Calculated properties

With r2SCAN, we obtain for TaFe₄Au (#216) (remark: doubtful) a cell volume (Z = 4) of 322.4 Å³.
Calculations on Hf3ZrS5Se3 (Cm) with r2SCAN+D3(BJ) yield a cell volume (24 atoms) of 566.9 Å³ and a volume per atom of 23.62 Å³.